First-principles data

Within r²SCAN + SOC, n-type conduction in kesterite Ag₂ZnSnTe₄ (remark: The undoped crystal's own electrons and holes change the coefficient by 10 μV/K or more up to 10¹⁸ per cm³ at 600 K and up to 10¹⁹ at 900 K, and the second set's often at heavier doping and lower temperature too. Those values hang on the gap, and on giving electrons and holes the same relaxation time. r2SCAN usually makes a gap too narrow. HSE06 gives these bands a gap of 0.69 eV) is found to have a peak τ-scaled power factor σS²/τ at room temperature of 4.2 ×10¹⁰ W/(m K² s), a peak τ-scaled power factor σS²/τ at 600 K of 12 ×10¹⁰ W/(m K² s) and a peak τ-scaled power factor σS²/τ at 900 K of 20 ×10¹⁰ W/(m K² s).

Electrons in Sn4GeSe5 (I4) was studied in r²SCAN + SOC (remark: The undoped crystal's own electrons and holes change the coefficient by 10 μV/K or more up to 10¹⁹ per cm³ at 600 K and up to 10²⁰ at 900 K, and the second set's often at heavier doping and lower temperature too. Those values hang on the gap, and on giving electrons and holes the same relaxation time. r2SCAN usually makes a gap too narrow. HSE06 gives these bands a gap of 0.34 eV), where its largest ratio of power factor to scattering time at 600 K with a thermopower of at least 100 μV/K in magnitude equals 36 ×10¹⁰ W/(m K² s).

Within r²SCAN + SOC, p-type conduction in orthorhombic Sr₂VN₃ (Cmce, orthorhombic) is found to have a peak τ-scaled power factor σS²/τ at room temperature of 14 ×10¹⁰ W/(m K² s), a peak τ-scaled power factor σS²/τ at 600 K of 24 ×10¹⁰ W/(m K² s) and a peak τ-scaled power factor σS²/τ at 900 K of 31 ×10¹⁰ W/(m K² s).

Within r²SCAN + SOC, holes in CdS (R3m) is found to have a peak τ-scaled power factor σS²/τ at room temperature of 12 ×10¹⁰ W/(m K² s), a peak τ-scaled power factor σS²/τ at 600 K of 32 ×10¹⁰ W/(m K² s) and a peak τ-scaled power factor σS²/τ at 900 K of 53 ×10¹⁰ W/(m K² s).